DFT results

We ran r2SCAN+rVV10 on K2Sc2SnS6 in C2/m (remark: without LO-TO splitting) and found that its highest zone-center phonon is 347 cm-1.
When Ba2Fe7O18 in P-1 is calculated with r2SCAN+U, the shear modulus is 63.9 GPa, the Young's modulus is 163 GPa, the Poisson ratio is 0.28, the density is 5.33 g/cm³, the hydrostatic bulk modulus is 121 GPa and the universal anisotropy index is 0.40.